Simulation summary

Task: estimate the GFN1-xTB (tight binding) result for Cu4CdHgI8 [Amm2].
Answer: bulk elastic modulus 20 GPa

Q: What does r²SCAN give for Ag6Au5Sb [Immm]?
A: The ρλ along the worst axis is 17.7 ×10⁻¹⁶ Ω m².

Q: What does r²SCAN give for Rh2Se3 [R-3c]?
A: The ρλ along the worst axis is 584 ×10⁻¹⁶ Ω m².

Task: estimate the r²SCAN result for Sc5Bi2Sb2 [Cmce].
Answer: mean Bader charge on scandium atoms 1.44 e, mean Bader charge on bismuth atoms -1.75 e and mean Bader charge on antimony atoms -1.84 e